Formula	Symmetry	Functional	Result
tetragonal ZnSr3ON2	P4/mmm	self-consistent phonons (a learned potential corrected by r2SCAN, on DFT's structure as the potential relaxed it when warm)	temperature above which the structure is dynamically stable by SCPH with a machine-learning potential corrected to r2SCAN 0.0 K; σ^A (600 K, SCPH, r2SCAN-corrected MLIP, no zero-point motion) 0.39; lowest static phonon frequency among unit-cell-doubling modes at 600 K from SCPH using an r²SCAN-corrected interatomic potential 37 1/cm; static SCPH frequency of the lowest zone-center optical mode at 600 K using an r2SCAN-corrected MLIP 85 1/cm; static frequency of the softest supercell mode at 600 K from SCPH with an r2SCAN-corrected MLIP 37 1/cm; vibrational entropy at 600 K from SCPH with an r2SCAN-corrected machine-learning potential 307.3 J/(mol K)
monoclinic SiSeS	P21/c	self-consistent phonons (a learned potential corrected by r2SCAN+rVV10, on DFT's structure as the potential relaxed it when warm)	temperature above which the structure is dynamically stable by SCPH with a machine-learning potential corrected to r2SCAN 0.0 K; σ^A (300 K, SCPH, r2SCAN-corrected MLIP, no zero-point motion) 0.18; lowest static phonon frequency among unit-cell-doubling modes at room temperature from SCPH using an r²SCAN-corrected interatomic potential 25 1/cm; static SCPH frequency of the lowest zone-center optical mode at room temperature using an r2SCAN-corrected MLIP 58 1/cm; static frequency of the softest supercell mode at room temperature from SCPH with an r2SCAN-corrected MLIP 25 1/cm; vibrational entropy at room temperature from SCPH with an r2SCAN-corrected machine-learning potential 84.9 J/(mol K)